Cs2EuMgSb2 (P-4m2) by r²SCAN+rVV10 -> m*_DOS (electrons) 0.38 m0, effective conduction band density of states (300 K) 5.8e+18 cm⁻³, ΔE to next CB (same spin) 0.35 eV, mh* (DOS) 47 m0, effective density of states for holes at T = 300 K 8.1e+21 cm⁻³, VB1–VB2 splitting in the spin channel of the VBM 0.00 eV
KNa₃Au₂Sb₂ (Pm, #6) by r²SCAN+rVV10 -> m*_DOS (electrons) 0.34 m0, effective conduction band density of states (300 K) 4.9e+18 cm⁻³, energy difference between the first and second conduction bands 0.60 eV, mh* 0.79 m0, mh* (DOS) 0.88 m0, effective density of states for holes at T = 300 K 2.1e+19 cm⁻³
LiGaH₃ (P2₁/c, #14) by r²SCAN -> m*_DOS (electrons) 1.5 m0, effective conduction band density of states (300 K) 4.6e+19 cm⁻³, energy difference between the first and second conduction bands 0.00 eV, mh* 1.1 m0, mh* (DOS) 1.3 m0, effective density of states for holes at T = 300 K 3.7e+19 cm⁻³
C13H6CrO5 (P-1) by r²SCAN+rVV10 -> m*_DOS (electrons) 5.2 m0, effective conduction band density of states (300 K) 2.9e+20 cm⁻³, energy difference between the first and second conduction bands 0.16 eV, mh* 47 m0, mh* (DOS) 23 m0, effective density of states for holes at T = 300 K 2.8e+21 cm⁻³
Ac₆NpO₁₂ (R3̄, #148) by r²SCAN -> m*_DOS (electrons) 19 m0, effective conduction band density of states (300 K) 2.1e+21 cm⁻³, ΔE to next CB (same spin) 0.00 eV, energy of the opposite-spin conduction band minimum above the CBM 0.09 eV, mh* (DOS) 16 m0, effective density of states for holes at T = 300 K 1.6e+21 cm⁻³
K₂Tl₂OsO₆ (C2/m, #12) by r²SCAN -> m*_DOS (electrons) 2.7 m0, effective conduction band density of states (300 K) 1.1e+20 cm⁻³, energy difference between the first and second conduction bands 0.26 eV, mh* 0.33 m0, mh* (DOS) 0.52 m0, effective density of states for holes at T = 300 K 9.5e+18 cm⁻³
cesium tetrachloropalladate(II) (P4/mmm, #123) by r²SCAN+rVV10 -> m*_DOS (electrons) 3.1 m0, effective conduction band density of states (300 K) 1.4e+20 cm⁻³, energy difference between the first and second conduction bands 3.50 eV, mh* 16 m0, mh* (DOS) 15 m0, effective density of states for holes at T = 300 K 1.5e+21 cm⁻³
NaCaBiF₆ (P3, #143) by r²SCAN -> m*_DOS (electrons) 2.1 m0, effective conduction band density of states (300 K) 7.4e+19 cm⁻³, energy difference between the first and second conduction bands 0.39 eV, mh* 1.9 m0, mh* (DOS) 1.8 m0, effective density of states for holes at T = 300 K 5.9e+19 cm⁻³
MgGa2Se4 (R-3m) by r²SCAN+rVV10 -> m*_DOS (electrons) 0.15 m0, effective conduction band density of states (300 K) 1.4e+18 cm⁻³, energy difference between the first and second conduction bands 0.71 eV, mh* 2.2 m0, mh* (DOS) 5.8 m0, effective density of states for holes at T = 300 K 3.5e+20 cm⁻³
Rb2Ti4H3F21 (P-1) by r²SCAN -> m*_DOS (electrons) 33 m0, effective conduction band density of states (300 K) 4.7e+21 cm⁻³, energy difference between the first and second conduction bands 0.00 eV, mh* (DOS) 16 m0, effective density of states for holes at T = 300 K 1.7e+21 cm⁻³, energy spacing of the two uppermost valence bands 0.05 eV
Zn₂ZrF₈ (C2/m, #12) by r²SCAN -> m*_DOS (electrons) 0.91 m0, effective conduction band density of states (300 K) 2.2e+19 cm⁻³, energy difference between the first and second conduction bands 0.72 eV, mh* 3.9 m0, mh* (DOS) 14 m0, effective density of states for holes at T = 300 K 1.2e+21 cm⁻³
Y₂CrO₆ (I4̄2m, #121) by r²SCAN -> m*_DOS (electrons) 2.0 m0, effective conduction band density of states (300 K) 7.1e+19 cm⁻³, energy difference between the first and second conduction bands 0.00 eV, mh* 3.3 m0, mh* (DOS) 5.5 m0, effective density of states for holes at T = 300 K 3.3e+20 cm⁻³
CsK₂TlBr₄ (P2/m, #10) by r²SCAN+rVV10 -> m*_DOS (electrons) 0.69 m0, effective conduction band density of states (300 K) 1.4e+19 cm⁻³, energy difference between the first and second conduction bands 0.84 eV, mh* 2.9 m0, mh* (DOS) 3.9 m0, effective density of states for holes at T = 300 K 2e+20 cm⁻³
K₃NS₂O₆·H₂O (P1̄, #2) by r²SCAN -> m*_DOS (electrons) 0.54 m0, effective conduction band density of states (300 K) 1e+19 cm⁻³, energy difference between the first and second conduction bands 1.71 eV, mh* 24 m0, mh* (DOS) 17 m0, effective density of states for holes at T = 300 K 1.7e+21 cm⁻³
CsKSnO3 (C2/c) by r²SCAN -> m*_DOS (electrons) 0.44 m0, effective conduction band density of states (300 K) 7.4e+18 cm⁻³, energy difference between the first and second conduction bands 2.39 eV, mh* 2.8 m0, mh* (DOS) 9.4 m0, effective density of states for holes at T = 300 K 7.2e+20 cm⁻³
Sr₃Cu₂O₅ (Immm, #71) by r²SCAN -> m*_DOS (electrons) 9.1 m0, effective conduction band density of states (300 K) 6.9e+20 cm⁻³, ΔE to next CB (same spin) 0.74 eV, mh* 1.0 m0, mh* (DOS) 7.0 m0, effective density of states for holes at T = 300 K 4.6e+20 cm⁻³